DFT results

At the PET-MAD-S 1.6 (machine-learned potential) level, YScInN<sub>3</sub> (I4mm) shows a cell volume V (12 atoms) of 155.6 Å³. At the SG4 level, Cd4HgZnTe6 (P3m1) shows a cell volume V (12 atoms) of 398.7 Å³. At the r²SCAN+rVV10 level, Li<sub>3</sub>Sn<sub>4</sub>Se<sub>8</sub> (R-3m) shows a cell volume V (hexagonal axes) of 1038 Å³ and a number of atoms in the cell of 45. At the r²SCAN level, AuInPd (F-43m) shows a cell volume V of 249.4 Å³ and a number of formula units Z of 4. At the r²SCAN level, CaLaAu (P-62m) shows a cell volume V of 265.0 Å³ and a number of atoms in the cell of 9. At the r²SCANh level, ScAlCO (R-3m) shows a cell volume V (hexagonal axes, 24 atoms) of 277.2 Å³ and a volume per atom of 11.55 Å³. According to PET-OMat-S (machine-learned potential), TiMoN2 (P-3m1) has a cell volume V (16 atoms) of 158.9 Å³. At the GGA-PBE level, BaSmAuSe3 (Cmcm) shows a cell volume V (24 atoms) of 669.4 Å³. According to r²SCAN, InNbO3 (R3m) has a cell volume V (hexagonal axes) of 205.8 Å³ and a number of formula units Z of 3. At the r²SCAN level, CoNi5 (P4/mmm) shows a cell volume V of 63.30 Å³ and a number of formula units Z of 1. At the r²SCAN+rVV10 level, CdZn2Cl5 (C2/m) shows a cell volume V (Z = 4) of 777.0 Å³. At the GGA-PBEsol level, Ga5AlSb3As3 (P3m1) shows a cell volume V (12 atoms) of 309.4 Å³. According to r²SCAN+D4, ZrPo3 (P21/m) has a cell volume V (8 atoms) of 261.6 Å³ and a volume per atom of 32.70 Å³. According to GGA-PBE, Dy<sub>2</sub>Cr<sub>15</sub>Si<sub>2</sub> (R-3m) has a cell volume V (hexagonal axes, 57 atoms) of 774.1 Å³. At the SevenNet-0 (machine-learned potential) level, Co<sub>3</sub>Sn<sub>2</sub>Se<sub>2</sub> (R-3m) shows a cell volume V (hexagonal axes) of 355.1 Å³, a number of formula units Z of 3 and a volume per atom of 16.91 Å³. At the PBE+U level, Sr<sub>2</sub>NiSn<sub>3</sub>O<sub>9</sub> (Fmm2) shows a cell volume V (Z = 8) of 1606 Å³ and a volume per atom of 13.38 Å³.